First-principles data

According to DFT-r2SCAN, Ca2PtZn5 (Cmcm, #63) has a reflectance (450 nm) of 65 %, a reflectance (550 nm) of 71 %, a reflectance (633 nm) of 71 % and a reflectance (650 nm) of 72 %.
At the r2SCAN+rVV10 level, Sr2YScSe4 (P2/m) shows a reflectance (450 nm) of 10 %, a reflectance (550 nm) of 6 %, a reflectance (633 nm) of 17 % and a reflectance (650 nm) of 21 %.
At the DFT-r2SCAN level, Mg3NbPd12 (P4/mmm, #123) shows a reflectance (450 nm) of 56 %, a reflectance (550 nm) of 62 %, a reflectance (633 nm) of 64 % and a reflectance (650 nm) of 64 %.
According to DFT-r2SCAN, Li2RhGe2 (R-3m) has a reflectance (450 nm) of 49 %, a reflectance (550 nm) of 50 %, a reflectance (633 nm) of 57 % and a reflectance (650 nm) of 57 %.